Q: What does rev-vdW-DF2 give for a nanosheet of GeBiSbSe4 (remark: doubtful: the gap is so narrow that the bands may be crossed or inverted)?
A: The calculated Eg is 0.05 eV.

Q: What does DFT-r2SCAN give for BaCaMn2Ge2 (P4/nmm, No. 129)?
A: The total magnetic moment per atom is 0.00 μB/atom.

Task: estimate the HSE06@PBE result for NaNCSe (R3m, No. 160).
Answer: calculated direct gap Eg,dir 4.387 eV

Q: What does DFT-PBEsol give for tausonite (strontium titanate)?
A: The relative permittivity εr (electronic contribution, averaged over directions) is 6.357.
In experiments on it, the electronic permittivity is 5.2 (perovskite).

Task: estimate the DFT-PBE result for ZnInGaTe4 (I-4) (remark: doubtful).
Answer: static dielectric constant 13.9

Q: What does DFT-PBEsol give for AlB2P2As (I-4m2, No. 119) (+1% uniaxial strain along [001])?
A: The mean transverse strain ε_trans is -0.252 %.

Task: estimate the DFT-r2SCAN result for ordered Ta0.5Nb0.5N (P-6m2, No. 187).
Answer: elastic shear modulus 244 GPa and E 593 GPa

Q: What does DFT-r2SCAN give for TlSb2O6 (P-31m, No. 162)?
A: The crystal density is 6.79 g/cm³ and the cohesive energy of the solid is 4.07 eV per atom.

Task: estimate the DFT-r2SCAN result for rock-salt calcium sulfide (Fm-3m, No. 225) (at 4 GPa).
Answer: harmonic mean of the directional hole effective masses 0.488 mₑ

Task: estimate the DFT-r2SCAN result for the (111) surface of Zn4P6N12S (I-43m) (remark: may be polar).
Answer: surface energy 2.30 J m⁻²

Task: estimate the DFT-r2SCAN result for sodium tellurate (Cmmm, No. 65).
Answer: enthalpy of formation -1.51 eV per atom
In experiments on Na2TeO4 (phase not stated), the formation enthalpy is -1309 kJ/mol.

Q: What does DFT-r2SCAN give for Cs2Au2Bi (P-3m1)?
A: The crystal density is 7.14 g/cm³, the formation energy with respect to competing phases is 36 meV per atom and the cohesive energy of the solid is 2.53 eV per atom.

Task: estimate the SevenNet-0 (machine-learned potential) result for CrB-type niobium monoboride (+1% uniaxial strain along [010], other dimensions held).
Answer: lowest optical phonon frequency at Γ (imaginary shown as negative) 127.5 cm⁻¹

Q: What does DFT-PBEsol give for tantalum diantimonide (I4/mcm, No. 140)?
A: The enthalpy of formation is -0.11 eV per atom.

Q: What does HSE06+D3 give for BiCdSe2Br (Pnma)?
A: The total magnetic moment per atom is 0.00 μB/atom.

Q: What does PET-MAD-S 1.6 (machine-learned potential) give for silver aluminum sulfide (P3m1, No. 156)?
A: The enthalpy of formation is -0.86 eV per atom.

Task: estimate the HSE06@PBE result for In2AlN3 (I-4m2, No. 119) (+3.6% uniaxial strain along [001], other dimensions held).
Answer: calculated Eg 1.29 eV

Q: What does DFT-r2SCAN give for rubidium calcium fluoride (Pm-3m, No. 221)?
A: The crystal density is 3.44 g/cm³, the formation energy with respect to competing phases is -16 meV per atom and the cohesive energy of the solid is 4.81 eV per atom.
Measurements on it find a density of 3.429 g/cm³ (cubic perovskite, 298 K, X-ray density).

Q: What does DFT-r2SCAN give for Ba2Mn2Bi2O (P63/mmc)?
A: The largest local moment is 3.69 μB, the magnetisation μ0M is 0.00 T and the energy advantage of parallel spin alignment over the best alternative arrangement is -88 meV per magnetic atom.

Task: estimate the DFT-r2SCAN result for the (001) surface of MoGeSi (Cmcm) (9.3 Å film).
Answer: E_vac − EF 4.26 eV

Q: What does r2SCAN+rVV10 give for CdZnTe2 (R3m)?
A: The K0 is 46 GPa, the elastic shear modulus is 18 GPa and the E is 48 GPa.

Q: What does DFT-r2SCAN give for GdTiMoN4 (C2/m, No. 12)?
A: The largest local moment is 6.87 μB, the magnetisation μ0M is 1.02 T, the magnitude of the spin polarisation of the Fermi-level density of states is 8 % and the energy advantage of parallel spin alignment over the best alternative arrangement is 1 meV per magnetic atom.

Task: estimate the at 0 K, r2SCAN result for barium imide (I4mm, No. 107).
Answer: maximum rij^S 11.10 pm/V, clamped (n³r)_max 103.9 pm/V and maximum clamped EO figure of merit n³r/εr (εr in the field direction) 6.76 pm/V

Task: estimate the DFT-PBEsol result for MoW5C3Si3 (P31m).
Answer: V/N 12.4 Å³ per atom